DFT results

Within DFT (r2SCAN), hexagonal intermetallic TiZn15 (#187) is found to have an E_hull of 44 meV atom⁻¹, an E_coh per atom of 1.70 eV per atom, a total DOS at the Fermi energy of 0.31 per eV per atom, a γ_band of 11.5 mJ/(mol K²) and a density of 7.43 g/cm3.

trigonal TiCrAlC (titanium chromium aluminum carbide) (#164) was studied in DFT (r2SCAN), where its E_hull equals 178 meV atom⁻¹, its E_coh per atom equals 5.27 eV per atom, its total DOS at the Fermi energy equals 0.40 per eV per atom, its γ_band equals 3.80 mJ/(mol K²) and its density equals 4.61 g/cm3.

orthorhombic Ti3PtN (titanium platinum nitride) (#74) was studied in DFT (r2SCAN), where its E_hull equals 0.0 meV atom⁻¹, its E_coh per atom equals 6.26 eV per atom, its total DOS at the Fermi energy equals 0.55 per eV per atom, its γ_band equals 6.45 mJ/(mol K²), its density equals 8.59 g/cm3 and its formation energy with SOC equals -1.361 eV per atom.

Within DFT (r2SCAN), HgP2 (Pna21) is found to have a frequency of the lowest Γ-point optical mode (negative values denote imaginary frequencies) of 41.63 cm⁻¹, a coefficient of linear expansion at 300 K averaged over the three principal axes of 10.13 10⁻⁶/K, a macroscopic Grüneisen parameter at 300 K of 1.199, a heat capacity C_p at 300 K of 66.75 J/(mol K) and a third-law entropy at 298.15 K of 99.00 J/(mol K).

Within PBEsol+DMFT, Ni2CuAl4 (I4/mmm) is found to have a coefficient of the T-linear term in the electronic heat capacity of 7.287 mJ/(mol K²).

CuTi3S6 (R-3) (element: Cu) was studied in r²SCAN, harmonic, at constant volume, where its harmonic heat capacity at 298 K by r2SCAN equals 223 J/(mol K).

Rb2HgP (R-3m) was studied in r²SCAN+rVV10, harmonic, where its ω_upper/ω_lower of the lowest phonon gap (r2SCAN, 1 if none) equals 1.25, its E_ZPE (r2SCAN) equals 17.3 meV atom⁻¹ and its phonon entropy at 298 K calculated with r2SCAN equals 207.2 J/(mol K).

Within PBEsol+DMFT, tetragonal PrMnSi (praseodymium manganese silicide) (#129) is found to have a coefficient of the T-linear term in the electronic heat capacity of 27.525 mJ/(mol K²).